Computed values

According to r2SCAN+U shifted to the HSE06 gap, cubic Cs$_2$LiCeF$_6$ (Fm$\bar{3}$m) has a lowest photon energy with direct absorption coefficient α$_{dir}$ ≥ 10 μm⁻¹ of 6.68 eV, a direct absorption coefficient at 589 nm of 0.00 per μm and a η$_{max}$ of an ideal 0.5 μm thick solar cell (direct transitions only) of 0.0 %.